Simulation summary

dicalcium manganate (No. 55); r2SCAN+U; m_e* 1.80 m0
Cr1 Se4 Te2 W2 (No. 156); rVV10 (remark: not the ground state; doubtful); m_e* 1.75 m0
Ba1 Cu2 O2 (No. 141); HSE06 with spin-orbit coupling where it matters, over all directions; m_e* 0.38 m0
C11H14Cl2N2Sn (No. 2); r2SCAN+rVV10; m_e* 1.90 m0
Br2 Co1 F2 Tl2 (No. 12); r2SCAN+U+rVV10; m_e* 18.00 m0
LiYSe2 (R3m); TPSS; m_e* 0.64 m0
Cr1 Mg1 N4 Sr2 (No. 59); r2SCAN; m_e* 1.20 m0
Sr3Ca3As4N2 (P-62m); r2SCAN; m_e* 0.51 m0